{"compound": "smithsonite (ZnCO3)", "space_group": "R-3c", "method": "PBE", "cell volume V (hexagonal axes) [Å³]": 293.2, "number of formula units Z": 6}
{"compound": "cubic Nb3Sn", "method": "MACE-MPA-0 (a learned potential that was trained on PBE), at its own relaxed structure and not DFT's", "volume of the conventional unit cell [Å³]": 152.2, "number of formula units Z": 2}
{"compound": "monoclinic In2AlB2N5", "space_group": "Cm", "method": "PET-MAD-S 1.6 (machine-learned potential)", "unit cell volume (20 atoms) [Å³]": 200.0}
{"compound": "monoclinic HoAgSe2", "space_group": "P2/m", "method": "r²SCAN", "conventional cell volume (8 atoms) [Å³]": 208.2}
{"compound": "coesite-type BeF2", "method": "HSE06", "cell volume [Å³]": 499.7, "number of atoms in the cell": 48}
{"compound": "monoclinic CdSbP", "space_group": "C2", "method": "LDA", "cell volume V [Å³]": 304.1, "number of atoms in the cell": 12}
{"compound": "cubic ZnCd3S4", "space_group": "P-43m", "method": "PBEsol", "unit-cell volume (8 atoms) [Å³]": 185.7}
{"compound": "HoOF", "space_group": "P63mc", "method": "r²SCAN+rVV10", "unit cell volume (Z = 2) [Å³]": 74.76, "volume per atom [Å³]": 12.46}
{"compound": "tetragonal Co4Pd4Pt5", "space_group": "I4/m", "method": "PET-OMat-S (machine-learned potential)", "unit cell volume [Å³]": 370.5, "number of atoms in the cell": 26}
{"compound": "orthorhombic Cd2Zn2S3Se", "space_group": "Amm2", "method": "mBEEF", "conventional cell volume [Å³]": 377.7, "number of formula units Z": 2, "volume per atom [Å³]": 23.60}
{"compound": "ZrTiS6", "space_group": "Pm", "method": "optB88-vdW", "cell volume V [Å³]": 161.5, "number of formula units Z": 1, "volume per atom [Å³]": 20.19}
{"compound": "LiInO2", "space_group": "I41/amd", "method": "HSE06", "volume of the conventional unit cell [Å³]": 174.9, "number of atoms in the cell": 16, "volume per atom [Å³]": 10.93}
{"compound": "hexagonal Sr3Ca3As4N2", "space_group": "P-62m", "method": "PET-OMAD-S+D3(BJ) (machine-learned potential)", "unit cell volume (12 atoms) [Å³]": 270.4}
{"compound": "CaSnTe2", "space_group": "Pm", "method": "r²SCAN+rVV10", "cell volume V (4 atoms) [Å³]": 128.6}
{"compound": "monoclinic Ag2ZnSiO4", "space_group": "Pc", "method": "r²SCAN", "volume of the unit cell [Å³]": 207.7, "number of formula units Z": 2}
{"compound": "PdTeI", "space_group": "P42/mmc", "method": "r²SCAN", "unit cell volume (Z = 4) [Å³]": 364.2}
{"compound": "orthorhombic MgZr2In3", "space_group": "Cmmm", "method": "r²SCAN", "cell volume [Å³]": 261.1, "number of atoms in the cell": 12}
{"compound": "tetragonal RbAuF4", "space_group": "P4/mmm", "method": "LDA", "volume of the unit cell (Z = 1) [Å³]": 109.0}
{"compound": "orthorhombic NiVO4", "space_group": "Imma", "method": "CHGNet 0.3.0 (machine-learned potential)", "conventional cell volume [Å³]": 247.8, "number of atoms in the cell": 24}
{"compound": "tetragonal Au2PdZn", "space_group": "P4/mmm", "method": "MACE-MPA-0 (machine-learned potential)", "volume of the unit cell (4 atoms) [Å³]": 65.39}
{"compound": "pyrochlore Hg2Ru2O7", "method": "HSE06+D3", "unit cell volume (Z = 8) [Å³]": 1040}
{"compound": "LiCoPO4", "space_group": "R-3", "method": "PET-OMat-S (machine-learned potential)", "remark": "not the ground state", "cell volume (hexagonal axes) [Å³]": 485.0, "number of formula units Z": 6}
{"compound": "tetragonal Ba6Sb2O", "space_group": "I4/mcm", "method": "r²SCAN", "unit-cell volume (Z = 4) [Å³]": 1599}
{"compound": "monoclinic In4P3As", "space_group": "Cm", "method": "GFN1-xTB (tight binding)", "conventional cell volume [Å³]": 430.7, "number of formula units Z": 2}
{"compound": "BaY2SnSe6", "space_group": "P-1", "method": "r²SCAN", "volume of the conventional unit cell (20 atoms) [Å³]": 672.2}
{"compound": "monoclinic BaSrCa2Au4Ag4", "space_group": "C2/m", "method": "PET-OMat-S (machine-learned potential)", "unit cell volume [Å³]": 620.3, "number of formula units Z": 2, "volume per atom [Å³]": 25.85}
{"compound": "CoGaTaS5", "space_group": "P-3m1", "method": "r²SCAN+rVV10", "volume of the unit cell (16 atoms) [Å³]": 289.3, "volume per atom [Å³]": 18.08}
{"compound": "hexagonal BaGeAs", "space_group": "P-6m2", "method": "HSE03", "conventional cell volume [Å³]": 87.52, "number of formula units Z": 1}
{"compound": "trigonal Rb3Nb3O6(BO3)2", "space_group": "P31m", "method": "r²SCAN", "unit cell volume [Å³]": 272.6, "number of atoms in the cell": 20, "volume per atom [Å³]": 13.63}
{"compound": "orthorhombic Sc2Pd8Si", "space_group": "Immm", "method": "r²SCAN", "unit-cell volume [Å³]": 346.9, "number of formula units Z": 2}
{"compound": "orthorhombic Cd2Hg2SSeTe2", "space_group": "Cmm2", "method": "Stillinger-Weber (force field)", "volume of the unit cell [Å³]": 479.0, "number of formula units Z": 2}
{"compound": "monoclinic BaFe2O4·H2O", "space_group": "Cm", "method": "r²SCAN+rVV10", "cell volume V [Å³]": 478.4, "number of formula units Z": 4}